{"compound": "SrZnOSe", "space_group": "P6_3mc", "method": "r2SCAN meta-GGA", "total magnetic moment [μB per formula unit]": 0.00}
{"compound": "Be3N2", "space_group": "Cmc21", "method": "r2SCANh", "total magnetic moment [μB per formula unit]": 0.00}
{"compound": "CaPtAu2Si", "space_group": "P4/nmm", "method": "r2SCAN meta-GGA", "total magnetic moment [μB per formula unit]": 0.00}
{"compound": "Tl2ReBr6", "space_group": "Fm-3m", "method": "r2SCAN meta-GGA", "total magnetic moment [μB per formula unit]": 0.00}
{"compound": "Co2NiPd11Sb2", "space_group": "I4/mmm", "method": "SOGGA11", "remark": "another spin order may be lower", "total magnetic moment [μB per formula unit]": 6.82}
{"compound": "PdPtTe3", "space_group": "R-3m", "method": "r2SCAN+rVV10", "total magnetic moment [μB per formula unit]": 0.00}
{"compound": "V2SSeTe2", "space_group": "P3m1", "method": "PBE+D3(BJ)", "remark": "another spin order may be lower", "total magnetic moment [μB per formula unit]": 1.70}
{"compound": "ErSeO3Cl", "space_group": "Pnma", "method": "HSEsol", "remark": "another spin order may be lower", "total magnetic moment [μB per formula unit]": 3.0}